First-principles data

Calculations on Hf2GaC (space group R-3m) with PBEsol yield a frequency of the lowest Γ-point optical mode (negative values denote imaginary frequencies) of 117.8 cm⁻¹, a basal-plane resistivity due to electron-phonon scattering at 300 K of 12.02 μΩ cm, a c-axis ρ_e-ph at 300 K of 41.71 μΩ cm, an e-ph coupling constant of 0.275 and a mean free path l_e of conduction electrons at 300 K of 11.06 nm.
With r2SCAN, we obtain for TiNiPdPt (space group #119) an optical reflectivity R at 450 nm of 68 %, an optical reflectivity R at 550 nm of 61 %, an optical reflectivity R at 633 nm of 58 % and an optical reflectivity R at 650 nm of 57 %.
Calculations on Rb3PrTb2Te6 (space group #12) with r2SCAN+rVV10 yield an E_f of -1.66 eV atom⁻¹.
With r2SCAN+rVV10, we obtain for La2YAs2 (space group P4/mbm) a compression modulus of 70 GPa.
Calculations on the (11-1) surface of Cu2GeSb2S6 (space group Cm) with r2SCAN+rVV10 (remark: may be polar) yield a surface formation energy of 0.32 J/m².
Calculations on RaIr2O6 (space group #162) with r2SCAN yield an Ir–O nearest-neighbor distance of 1.96 angstrom and a Ra–O nearest-neighbor distance of 2.77 angstrom.
Calculations on BaSc2FeO6 (space group #148) with r2SCAN yield a highest spin moment of any atom of 1.865 Bohr magnetons.
With r2SCAN, we obtain for ZrRh2 (space group #62) a worst-axis ρ_0λ of 30.1 ×10⁻¹⁶ Ω m².
With vdW-DF-C09, we obtain for RbLiZnF6 (space group #149) an elastic stiffness coefficient c33 of 32.11 GPa, an elastic stiffness coefficient c44 of 13.99 GPa, a Poisson's ratio ν_H in the Hill approximation of 0.411, a longitudinal acoustic velocity (polycrystalline average) of 3.261 km/s, a transverse sound velocity v_t of the polycrystalline aggregate of 1.268 km/s and a θ_D^el of 172.1 K.
With r2SCAN, we obtain for Zr2Ni2GaBi (space group #122) a maximum longitudinal piezoelectric coefficient e_33* of 0.08 C/m2, a longitudinal piezoelectric d constant maximised over direction of 0.6 pC/N, a maximum piezoelectric strain constant in shear of 1.3 pC/N, a magnitude of the hydrostatic piezoelectric strain constant of 0.0 pC/N, a maximum longitudinal piezoelectric voltage coefficient of 2.5 mV m/N and a maximum k_t² of 0.0 %.
With r2SCAN, we obtain for Zn3TeSe2 (space group #9) a BTE-calculated LTC along the a axis at 300 K using r2SCAN of 11.31 W/mK, a lattice thermal cond. κ_latt ∥ b (T = 300 K, r2SCAN, Boltzmann eq.) of 10.04 W/mK, a κ_ph ∥ c (300 K, BTE, r2SCAN) of 11.28 W/mK, a MFP below which phonons contribute 50% of κ_lat at 300 K (r²SCAN, BTE) of 134.2 nm, a r2SCAN-BTE orientationally averaged lattice thermal conductivity at 300 K in the isotopically pure limit of 11.21 W/mK and a 4-phonon to total scattering rate ratio for heat-carrying modes (phonon BTE, r2SCAN, 300 K) of 14.4 %.
With r2SCAN, we obtain for Ca2BiInO6 (space group #148) an electron DOS mass m_de of 0.46 m_0, a N_c at 300 K of 7.9e+18 cm⁻³, a spacing of the two lowest CBs of 4.48 eV, a valence-band hole effective mass of 2.6 m_0, a m*_DOS,h of 10 m_0 and a 300 K effective density of valence-band states N_V of 8e+20 cm⁻³.
Calculations on Ca3Pd8Au (space group #160) with r2SCAN yield a Ca 3d PDOS at E_F (states/eV/Ca atom) of 0.20, a Pd 4d PDOS at E_F (states/eV/Pd atom) of 0.61 and an Au 5d PDOS at E_F (states/eV/Au atom) of 0.061.
Calculations on chalcopyrite CdSiP2 with MS2 yield an elastic stiffness coefficient c33 of 112 GPa, an elastic stiffness coefficient c44 of 57.3 GPa and an elastic stiffness coefficient c66 of 54.9 GPa.
With r2SCAN, we obtain for Ti4Sb2N (space group Pbam) a magnetization M of 0.00 Bohr magnetons per atom.
With r2SCAN+rVV10, we obtain for CsPb(BF4)Br2 (space group #115) a hull distance of 28 meV atom⁻¹, a cohesive energy E_c of 4.37 eV atom⁻¹, a volumetric mass density of 4.62 g cm⁻³ and a spin-orbit-corrected formation energy per atom of -2.484 eV atom⁻¹.
Calculations on LaY3 (space group Cmcm) with r2SCAN yield a magnetization of 0.18 T and a spin polarization at the Fermi level of 2 %.
With r2SCAN, we obtain for Ra2AcOsO6 (space group #225) an EFG asymmetry parameter η at the O site of 0.04, a magnitude of e²qQ/h at the O site of 2.50 MHz and a highest zero-field quadrupole resonance frequency of the O nuclei of 0.751 MHz.
With HSE06+BSE, we obtain for ordered Rb0.5K0.5O (space group #12) (2 + 2 superlattice) a binding energy E_bind of the lowest momentum-direct exciton of 2.638 eV.
Calculations on Zr2Au3Zn5 (space group #36) with r2SCAN yield a mean atoms-in-molecules (AIM) basin volume for Zr of 15.3 Å³, a mean atoms-in-molecules (AIM) basin volume for Au of 23.5 Å³ and a mean atoms-in-molecules (AIM) basin volume for Zn of 14.0 Å³.
Calculations on LaAs2 (space group #64) with r2SCAN+rVV10 yield an ε′(633 nm) of 3.3 and an imaginary part of the relative permittivity at 633 nm of 8.8.
Calculations on MgPd6Sb (space group #123) with r2SCAN yield a CIE L* of 83, a CIELAB a* of 0.00, a b* value of 4 and a metric chroma C*_ab of 4.
Calculations on MgZn2Se3 (space group #9) with phonons at Γ and the response to a field (r2SCAN) yield a static dielectric constant ε_s (AMSET input) of 8.5 and an effective polar-mode energy E_po of 33 meV.
With r2SCAN, we obtain for Ta4MoC4 (space group I4/m) an E_f of -0.62 eV atom⁻¹.
With r2SCAN+rVV10, we obtain for CsTlSeO4 (space group #82) an E_f of -1.17 eV atom⁻¹.
With r2SCAN, we obtain for Cs2NaSbF6 (space group #166) a hull distance of 86 meV atom⁻¹, a cohesive energy E_c of 3.80 eV atom⁻¹, a volumetric mass density of 4.44 g cm⁻³ and a spin-orbit-corrected formation energy per atom of -2.769 eV atom⁻¹.
With r2SCAN, we obtain for Hf6MnGa2 (space group #189) a Drude plasma frequency of 2.18 eV, a v_F,rms of 2.18 ×10⁵ m/s, a product of resistivity and mean free path of 24.6 ×10⁻¹⁶ Ω m², a minimum unscreened plasma frequency of 1.46 eV, a highest plasma frequency ω_p in any direction of 3.15 eV and a resistivity scaling figure of merit ρλ for the best axis of 12.4 ×10⁻¹⁶ Ω m².
With r2SCAN+D3(BJ), we obtain for V2CSe2 (space group #166) an E_f of -0.76 eV atom⁻¹.
With r2SCAN with HSE06 band edges, we obtain for S on Cl's site in Sr2(CN2)Cl2 (space group C2/m) (in the growth that favours it most) a formation energy at the VBM for charge state +1 of 2.62 eV, a formation energy at the VBM for charge state 0 of 2.90 eV and a formation energy at the VBM for charge state -1 of 4.24 eV.
Calculations on BaPt5Ga3 (space group #63) with r2SCAN yield a Ga 4p orbital occupancy per atom of 2.3 and a centroid of the occupied Ga 4p PDOS (E_F = 0) of -3.77 eV.
Calculations on a (331)-oriented surface of SrZn12 (space group #226) with r2SCAN yield a surface formation energy of 1.14 J/m².
With r2SCAN, we obtain for CaMgPt4 (space group F-43m) a CIE L* of 80, a CIELAB a* of 0.00, a b* value of 1 and a metric chroma C*_ab of 1.